Simulation summary

| compound | space group | functional | phonon entropy at 50 K [J/(mol K)] | phonon entropy at 100 K [J/(mol K)] | phonon entropy at 200 K [J/(mol K)] | phonon entropy at 298 K [J/(mol K)] | phonon entropy at 600 K [J/(mol K)] | phonon entropy at 1000 K [J/(mol K)] |
|---|---|---|---|---|---|---|---|---|
| Sr3IrO6 | R-3, No. 148 | DFT (r2SCAN) | 19 | 64 | 156 | 230 | 385 | 508 |